Simulation summary

| Formula | Symmetry | System | Method | Remark | Result | experiment |
|---|---|---|---|---|---|---|
| SnSeS | C2/m | at 600 kelvin | r2SCAN+rVV10 | - | cubic forces at classical thermal displacements percent of harmonic 23; four phonon percent of heat carrying phonons scattering 9; tunnelling percent of conductivity 4 | - |
| Ba2CoF6 | P-1 | - | r2SCAN+U | - | rms displacement along one axis at 0 K (Ba) 0.038 Å; rms displacement along one axis at 0 K (Co) 0.042 Å; rms displacement along one axis at 0 K (F) 0.069 Å | - |
| Na<sub>3</sub>SeS<sub>2</sub> | P-62m | - | r2SCAN+rVV10 | - | formation energy -1.0 eV/atom | - |
| K2Li2TiSe4 | C222 | - | HSE06 | - | computed smallest direct gap 2.804 eV; hole mass (harmonic mean over directions) 0.856 m_e | - |
| Pt<sub>12</sub>Ga<sub>3</sub>Sn | P4/mmm | - | r²SCAN | - | shear modulus 83.5 GPa; Young's modulus 224 GPa; Poisson ratio 0.34; density 18.1 g/cm³; hydrostatic bulk modulus 235 GPa; universal anisotropy index 0.12 | - |
| Ti4MnCo5 | P4/mmm | - | r²SCAN | - | resistivity times mean free path along worst axis 21.1 ×10⁻¹⁶ Ω m²; spin polarisation of current 58 % | - |
| SrGeO<sub>3</sub> | C2/c | - | r²SCAN | - | energy above hull 49 meV/atom; cohesive energy 5.31 eV/atom; density 4.59 g/cm³ | SrGeO3 (triclinic, P-1): density = 4.47 g/cm³ (direct density measurement) |
| K<sub>5</sub>Y<sub>2</sub>Si<sub>4</sub>O<sub>13</sub>F | P2<sub>1</sub>/m | interstitial H, at the chemical potential limit most favorable to the defect | r2SCAN with HSE06 band edges | - | formation energy with Fermi level at valence band top (charge +1) -2.14 eV; formation energy with Fermi level at valence band top (charge -1) 6.04 eV | - |
| Lu2Si2O7 | C2/m | interstitial O | DD-RSH-CAM | - | zero phonon line (hole capture at charge -1) 4.31 eV; relaxation energy (hole capture at charge -1) 4.21 eV | - |
| KRuF<sub>6</sub> | R-3m | - | r²SCAN | - | magnetic moment 0.0 μB/atom | - |
| Y<sub>5</sub>Rh<sub>4</sub>Ga | P4/mmm | - | r²SCAN | - | electrons per atom (filled shells, Y 4d) 2.0; band centre from the Fermi level (filled shells, Y 4d) -2.44 eV; electrons per atom (filled shells, Rh 4d) 8.4; band centre from the Fermi level (filled shells, Rh 4d) -2.47 eV; electrons per atom (filled shells, Ga 4s) 1.2; band centre from the Fermi level (filled shells, Ga 4s) -6.39 eV | - |
| o-P<sub>2</sub>O<sub>5</sub> | - | S at the O position, 16b (0.08, 0.31, 0.02) | r2SCAN with HSE06 band edges | further charges may be stable | emission width at 300 K (electron capture at charge +1) 0.89 eV | - |
| ZrTaCo4 | F-43m | - | PBEsol+DMFT | - | largest lasting moment of a d shell in the paramagnet 0.275 μB; largest instantaneous moment of a d shell 1.499 μB | - |
| NaCoIO6 | P312 | - | r²SCAN | - | magnetic moment 0.1 μB/atom | - |
| CaMn3O6 | P21/c | - | r2SCAN+U | - | Curie Weiss temperature -82 K | - |
| Ga<sub>2</sub>AlPBi<sub>2</sub> | Imm2 | - | PET-OMAD-S (machine-learned potential) | metallic, and in good metals electrons carry most of the heat; the lattice part leaves out scattering by electrons, so may be too high | lowest optical phonon at the zone centre (negative if imaginary) 33.39 cm⁻¹; mean lattice thermal conductivity at 300 K 4.689 W/(m K); mean lattice thermal conductivity at 300 K with a single isotope of each element 4.702 W/(m K) | - |
| Rb2Ag4S3 | C2/m | V on Ag's site, site 4i at 0.48 0 0.87, in the growth that favours it most | r2SCAN with HSE06 band edges | further charges may be stable | formation energy with Fermi level at valence band top (charge +4) 1.63 eV; formation energy with Fermi level at valence band top (charge +3) 1.11 eV; formation energy with Fermi level at valence band top (charge +2) 1.12 eV | - |
| Sr4RhNbO8 | Cmmm | electrons | HSE06 + spin-orbit coupling | - | highest power factor over relaxation time (300 K) 9.0 ×10¹⁰ W/(m K² s); highest power factor over relaxation time (600 K) 17 ×10¹⁰ W/(m K² s); highest power factor over relaxation time (900 K) 25 ×10¹⁰ W/(m K² s) | - |
| a-Fe<sub>57</sub>Co<sub>21</sub>Ta<sub>12</sub>Cr<sub>10</sub> | - | - | r²SCAN | a learned potential made the glass | harmonic heat capacity (500 K) 0.340 J/(g K); harmonic heat capacity (600 K) 0.343 J/(g K) | - |
| YRhSb | Pnma | - | r²SCAN | - | states at Fermi level with spin-orbit coupling 0.45 per eV per atom | - |
| FePd<sub>6</sub>Cu | P4/mmm | - | r²SCAN | - | resistivity times mean free path along worst axis 9.46 ×10⁻¹⁶ Ω m²; spin polarisation of current 35 % | - |
| W<sub>2</sub>N | P6<sub>3</sub>/mmc | biaxially strained by +3% in the (10-10) plane | HSE06 | without LO-TO splitting | highest zone-center phonon 549 cm-1 | - |
| orthorhombic Cu<sub>2</sub>GeTe<sub>3</sub>(121)/trigonal GaPO<sub>4</sub>(10-10) Schottky contact | - | - | r2SCAN+rVV10 with HSE06 band edges | this method failed a lab check: a barrier's change between two metals on one substrate | electron barrier 1.68 eV; hole barrier 5.03 eV | - |
| Na<sub>2</sub>BaHgF<sub>8</sub> | P2/m | - | r²SCAN | - | electron density of states mass 12 m_e; effective density of conduction states at 300 K 1e+21 per cm³; distance to the next conduction band of its spin 0.20 eV; hole mass 3.2 m_e; hole density of states mass 8.0 m_e; effective density of valence states at 300 K 5.7e+20 per cm³ | - |